DFT results

Crystal & Space group & System & Functional & Remark & Result \\
\hline
o-hafnium(IV) oxide & Pca21, #29 & Zr atom occupying a Hf lattice site neighboring a missing Hf atom & HSE06 hybrid DFT & Zr_Hf–v_Hf can rearrange into a lower defect; v_Hf can rearrange into a lower defect & binding energy Eb for Zr(Hf)× + v(Hf)′′ → (Zr(Hf)–v(Hf))′′ (energy released on pairing) 0.09 eV \\
triclinic Zr7N8 & P-1, #2 & - & r2SCAN meta-GGA & - & atomic volume 12.7 Å^3/atom \\
zinc-blende gallium(III) antimonide & - & Te atom occupying a Sb lattice site neighboring a missing Sb atom & HSE06 hybrid DFT & the host may rearrange around Te_Sb–v_Sb(+2); Te_Sb–v_Sb(0) can rearrange into a lower defect; the host may rearrange around Te_Sb–v_Sb(0); Te_Sb–v_Sb can rearrange into a lower defect & charge-state transition level (2+/0) referenced to the VBM 0.07 eV; charge-state transition level (2+/0) under the CBM 0.68 eV \\
V4GaC2As & P-6m2 & - & PET-OMAD-S (machine-learned potential) & - & Hill shear modulus 111.1 GPa; Young's modulus E in the Hill approximation 276.9 GPa; second-order elastic constant C11 301.1 GPa; second-order elastic constant C12 100.2 GPa; second-order elastic constant C13 134.7 GPa; second-order elastic constant C33 293.6 GPa \\
orthorhombic Ca3AlAs3 & Pnma, #62 & temperature: 300 & Boltzmann equation in the hybrid HSE06 & - & HSE06-BTE ⟨κl⟩ at 300 K 2.20 W m-1 K-1; smallest principal value of the HSE06 BTE lattice thermal conductivity tensor at 300 K 1.45 W m-1 K-1; HSE06 Boltzmann-transport lattice thermal conductivity anisotropy (highest/lowest direction) at 300 K 2.40; HSE06 mean relative line width of the phonon modes at 300 K from the Peierls-Boltzmann equation 1.41 %; wave-like tunneling fraction of κL at 300 K from the Boltzmann transport equation with HSE06 10.47 % \\
tetragonal Ca3BN3 & P4/mmm, #123 & missing Ca atom, Wyckoff position 2h (0.5, 0.5, 0.28), at the chemical potential limit most favourable to the defect & r2SCAN with HSE06 band edges & - & defect formation energy of the 0 charge state for EF at the valence band edge 3.13 eV; defect formation energy of the -1 charge state for EF at the valence band edge 3.18 eV; defect formation energy of the -2 charge state for EF at the valence band edge 3.38 eV \\
cubic SnV4S8 & F-43m, #216 & (210) slab, S-terminated, with S (out of 3 S), V, 2 S (out of 3 S), V and Sn beneath, from the bulk band edges & r2SCAN meta-GGA & - & E_vac − E_VBM 5.48 eV \\
hexagonal lanthanum sesquioxide & P-3m1, #164 & Sr atom occupying a La lattice site neighboring a Sr atom occupying a La lattice site & HSE06 hybrid DFT & the host may rearrange around Sr_La–Sr_La(+1); a lower state of Sr_La–Sr_La(+1) may be missing; the host may rearrange around Sr_La(+1) & binding energy Eb for Sr(La)× + Sr(La)• → (Sr(La)–Sr(La))• (energy released on pairing) 1.51 eV \\
monoclinic Sr2(O2)F2 & C2/m, #12 & - & r2SCAN meta-GGA & - & 2p-projected electron count per O site in the occupied bands 4.7; centre of gravity of the occupied O 2p states with respect to the top of the valence band -2.86 eV; 2p-projected electron count per F site in the occupied bands 5.8; centre of gravity of the occupied F 2p states with respect to the top of the valence band -4.24 eV \\
Y6Zn4GaSn & C2/m & - & vdW-DF-cx & doubtful: it includes the strain energy of another functional's geometry & formation energy -0.53 eV atom⁻¹ \\
PuSn2I6 & C2/m & - & r2SCAN+rVV10 & - & formation energy -0.80 eV atom⁻¹ \\
CuNiMnO4 & Imma & - & r2SCAN+U & - & minimum copper–oxygen bond distance d_min 1.88 Å; minimum manganese–oxygen bond distance d_min 1.89 Å; minimum nickel–oxygen bond distance d_min 2.02 Å \\